DFT results

At the DFT (r2SCAN) level, Sc3ZnIn2 (P4/mmm) shows a shear modulus μ of 39.7 GPa, a Young's modulus E of 101 GPa, a negative ratio of transverse to axial strain of 0.28, a crystal density of 5.67 g cm⁻³, a bulk modulus −V(∂P/∂V) of 75.7 GPa and an A^U of 2.8.
According to r2SCAN+U, SrMn2(P2O7)2 (P-1) has a Néel temperature of 21 K, a mean-field ordering temperature of 29 K, a paramagnetic Curie temperature θp of 11 K, a bandwidth of the spin-wave dispersion of 5.3 meV, a highest magnon speed of 1.3 km/s and a minimum magnon velocity v_min of 0.58 km/s.
According to r2SCAN+rVV10, Hg2BeTe3 (Cmc2_1) (T = 300 K) has a median mean free path of heat carriers of 59 nm, a median heat-carrier speed of 1.4 km/s and a κ-weighted median phonon relaxation time of 44 ps.
According to DFT (r2SCAN), SrIrPdGaSn (P4/nmm) has a bulk modulus of 96 GPa.
According to DFT (r2SCAN), Th3Zr3CN5 (Cm) has a shear modulus μ of 118 GPa and a Young's modulus E of 297 GPa.
According to DFT (r2SCAN), TaSi (I41md) has an average volume per atom of 16.9 Å³/atom.
According to r2SCAN+rVV10, Y5Sb4Te (I4/m) has an electric field gradient (EFG) Vzz at antimony nuclei of -1.68 ×10²¹ V/m², an EFG asymmetry parameter η at the Sb site of 0.14, a size of the Sb NMR quadrupolar coupling CQ of 22.1 MHz, a highest nuclear quadrupole resonance frequency of antimony of 6.60 MHz, an electric field gradient (EFG) Vzz at tellurium nuclei of -1.56 ×10²¹ V/m² and an EFG asymmetry parameter η at the Te site of 0.00.
According to r2SCAN+rVV10, La2InBi (Cmcm) has a C_abs/V of a small sphere in water (400–700 nm) of 15 μm²/μm³ and a C_abs/V of a small sphere in water (700–1350 nm) of 5.0 μm²/μm³.
At the r2SCAN+rVV10 with HSE06 band edges level, interstitial H in AgC6F5 (Cmcm) (in the growth that favours it most) shows a defect formation energy ΔHD,q (q = +1, EF = EV) of 1.35 eV, a defect formation energy ΔHD,q (q = 0, EF = EV) of 1.81 eV and a defect formation energy ΔHD,q (q = -1, EF = EV) of 4.26 eV.
According to DFT (r2SCAN), LaTaO4 (P2/c) has an average Bader volume of La of 17.6 Å3, an average Bader volume of Ta of 9.7 Å3 and an average Bader volume of O of 13.9 Å3.
According to DFT (r2SCAN), Ca2BiSbO6 (P2_1/m) has an electron density-of-states effective mass of 0.63 m0, an effective density of states for electrons at T = 300 K of 1.3e+19 cm^-3, an E_CB2 − E_CB1 of 1.03 eV, a mh of 0.98 m0, a hole DOS effective mass of 1.2 m0 and a valence-band effective DOS at 300 K of 3.4e+19 cm^-3.
At the DFT (r2SCAN) level, Cu7ZnAl4 (P-1) shows a width of the hyperbolic frequency range of 0.00 eV and a mean ε2 over 800–2500 nm (interband only, no Drude term) of 26.
According to DFT (r2SCAN), Zr8O3N2 (C2/m) has a shortest Zr–N distance of 2.21 Å and a shortest Zr–O distance of 2.28 Å.
According to DFT (r2SCAN), NiHg (Pm-3m) has a shear modulus μ of 26.7 GPa, a Young's modulus E of 75.3 GPa, a negative ratio of transverse to axial strain of 0.41, a crystal density of 14.3 g cm⁻³, a bulk modulus −V(∂P/∂V) of 142 GPa and an A^U of 17. Experimentally, NiHg (AuCu (L1_0) type, P4/mmm) has a density of 15.4 g/cm³ (X-ray density, X-ray diffraction).
According to DFT (r2SCAN), L12 FePd3 (Pm-3m) has a n(Fe 3d) per atom summed over filled states of 6.3, a band center ε_3d − EF of occupied Fe states of -4.13 eV, a n(Pd 4d) per atom summed over filled states of 9.3 and a band center ε_4d − EF of occupied Pd states of -3.00 eV.
According to r2SCAN+rVV10, PbSc2O2 (I4/mmm) has a shear modulus μ of 34 GPa and a Young's modulus E of 89 GPa.
According to DFT (r2SCAN), TiVMo14 (Cmmm) has an interband ε2 at 0.5 eV of 53, an interband ε2 at 0.75 eV of 34, an interband ε2 at 1 eV of 36, an interband ε2 at 1.25 eV of 37, an interband ε2 at 1.5 eV of 34 and an interband ε2 at 2 eV of 29.
According to DFT (r2SCAN), Hf2TiIn (P4/mmm) has an electric field gradient (EFG) Vzz at hafnium nuclei of -1.31 ×10²¹ V/m², an EFG asymmetry parameter η at the Hf site of 0.00, a size of the Hf NMR quadrupolar coupling CQ of 107 MHz, a highest nuclear quadrupole resonance frequency of hafnium of 22.9 MHz, an electric field gradient (EFG) Vzz at titanium nuclei of 4.28 ×10²¹ V/m² and an EFG asymmetry parameter η at the Ti site of 0.00.
According to DFT (r2SCAN), CaPd4In (F-43m) has an interband ε2 at 3 eV of 8.4 and an interband ε2 at 5 eV of 7.0.
At the DFT (r2SCAN) level, Ti6MoCo5 (P4/mmm) shows a bulk modulus of 161 GPa.
At the hybrid DFT (HSE06) level, magnesium at the sodium position (Mg(Na)) in Na3Tm2InSe6 (C2/m) (4g site at (0, 0.33, 0)) (remark: 4f levels left out) shows a charge-state transition level (+/0) referenced to the VBM of 2.16 eV and a charge-state transition level (+/0) under the CBM of 0.04 eV.
According to r2SCAN+rVV10, Ra2Cd2P3 (C2/m) has a n(Cd 4d) per atom summed over filled states of 10, a mean energy of the filled cadmium 4d states measured from the valence band edge of -9.05 eV, a n(P 3p) per atom summed over filled states of 4.7 and a mean energy of the filled phosphorus 3p states measured from the valence band edge of -2.37 eV.
According to r2SCAN shifted to the HSE06 gap, Cu2CoGeSe4 (I-4) has an index of refraction at 589 nm for light polarized perpendicular to the c-axis of 4.09 and a refractive index along the c axis at 589 nm of 3.79.
At the HLE16 level, Y2VAsO8 (I-4m2) shows a CBM effective mass of 3.00 m0.
According to DFT (r2SCAN), Ba2Pd(OH)6 (P2_1/c) has a n(H 1s) per atom summed over filled states of 0.3 and a mean energy of the filled hydrogen 1s states measured from the valence band edge of -6.09 eV.
At the DFT (r2SCAN) level, Ti3Ni2Rh2As4 (Pm) shows a bulk modulus of 158 GPa.
At the GFN1-xTB (tight binding) level, TiS (P-6m2) (shear strain of +0.75% between the [1-100] and [0001] directions) (remark: without LO-TO splitting) shows a highest Γ-point phonon frequency of 288 cm⁻¹.
According to r2SCAN+U, by a search for non-collinear orders, LaCu3AlTc3O12 (P2/c) has a net magnetisation with non-collinear spins allowed of 0.65 μB per formula unit.
According to r2SCAN+U+rVV10, RbMnInI4 (P2_1/m) has a calculated band-gap energy of 3.11 eV.
At the DFT (PBEsol) level, Ca4Zn2SbAsBi2 (Cm) shows an enthalpy of formation of -0.78 eV per atom.
According to r2SCAN+rVV10, Ge(SO4)2·2H2O (P2_1/c) has an enthalpy of formation of -1.37 eV per atom.
According to r2SCAN+U+rVV10, WF5 (C2/c) has a shortest W–F distance of 1.85 Å.